DFT results

Calculations on P₃S₂SbY₆ [C2/m, monoclinic] with r2SCAN meta-GGA yield an interband contribution to ε_2 at 0.5 eV of 6.2, an interband contribution to ε_2 at 0.75 eV of 1.9, an interband contribution to ε_2 at 1 eV of 1.7, an interband contribution to ε_2 at 1.25 eV of 2.1, an interband contribution to ε_2 at 1.5 eV of 2.3 and an interband contribution to ε_2 at 2 eV of 4.2.
With r2SCAN meta-GGA, we obtain for MnV₃ [R3̄m, rhombohedral] an interband contribution to ε_2 at 3 eV of 23 and an interband contribution to ε_2 at 5 eV of 9.4.
Calculations on In₂Ni [Fm3̄m, cubic] with r2SCAN meta-GGA yield an interband contribution to ε_2 at 0.5 eV of 21, an interband contribution to ε_2 at 0.75 eV of 28, an interband contribution to ε_2 at 1 eV of 9.6, an interband contribution to ε_2 at 1.25 eV of 5.8, an interband contribution to ε_2 at 1.5 eV of 7.8 and an interband contribution to ε_2 at 2 eV of 12.
Calculations on Al₈La₃Sr [R3m, rhombohedral] with r2SCAN meta-GGA yield an interband contribution to ε_2 at 0.5 eV of 65, an interband contribution to ε_2 at 0.75 eV of 69, an interband contribution to ε_2 at 1 eV of 47, an interband contribution to ε_2 at 1.25 eV of 38, an interband contribution to ε_2 at 1.5 eV of 34 and an interband contribution to ε_2 at 2 eV of 24.
Calculations on Au₅GaPd₆ [Immm, orthorhombic] with r2SCAN meta-GGA yield an interband contribution to ε_2 at 3 eV of 9.6 and an interband contribution to ε_2 at 5 eV of 5.1.
With r2SCAN meta-GGA, we obtain for CaGe₂Mg₂ [P4/nmm, tetragonal] an interband contribution to ε_2 at 0.5 eV of 16, an interband contribution to ε_2 at 0.75 eV of 9.6, an interband contribution to ε_2 at 1 eV of 6.5, an interband contribution to ε_2 at 1.25 eV of 4.4, an interband contribution to ε_2 at 1.5 eV of 3.6 and an interband contribution to ε_2 at 2 eV of 11.
Calculations on B₂Pt₃Rh [Pm, monoclinic] with r2SCAN meta-GGA yield an interband contribution to ε_2 at 3 eV of 11 and an interband contribution to ε_2 at 5 eV of 10.
With r2SCAN meta-GGA, we obtain for Au₅Ba₂Si₂ [P4/mmm, tetragonal] an interband contribution to ε_2 at 3 eV of 9.5 and an interband contribution to ε_2 at 5 eV of 5.4.
With r2SCAN meta-GGA, we obtain for Pd₅Sc₂Zr [Pbam, orthorhombic] an interband contribution to ε_2 at 0.5 eV of 82, an interband contribution to ε_2 at 0.75 eV of 45, an interband contribution to ε_2 at 1 eV of 31, an interband contribution to ε_2 at 1.25 eV of 25, an interband contribution to ε_2 at 1.5 eV of 21 and an interband contribution to ε_2 at 2 eV of 16.
With r2SCAN meta-GGA, we obtain for ordered ScSe₀.₂₅S₀.₇₅ [P6₃/mmc, hexagonal] an interband contribution to ε_2 at 0.5 eV of 94, an interband contribution to ε_2 at 0.75 eV of 36, an interband contribution to ε_2 at 1 eV of 20, an interband contribution to ε_2 at 1.25 eV of 30, an interband contribution to ε_2 at 1.5 eV of 16 and an interband contribution to ε_2 at 2 eV of 3.7.
Calculations on CuLaMg [Pmma, orthorhombic] with r2SCAN meta-GGA yield an interband contribution to ε_2 at 0.5 eV of 93, an interband contribution to ε_2 at 0.75 eV of 55, an interband contribution to ε_2 at 1 eV of 39, an interband contribution to ε_2 at 1.25 eV of 26, an interband contribution to ε_2 at 1.5 eV of 22 and an interband contribution to ε_2 at 2 eV of 15.
With r2SCAN meta-GGA, we obtain for AuGa₂RhSr [P4/nmm, tetragonal] an interband contribution to ε_2 at 0.5 eV of 53, an interband contribution to ε_2 at 0.75 eV of 34, an interband contribution to ε_2 at 1 eV of 32, an interband contribution to ε_2 at 1.25 eV of 30, an interband contribution to ε_2 at 1.5 eV of 24 and an interband contribution to ε_2 at 2 eV of 21.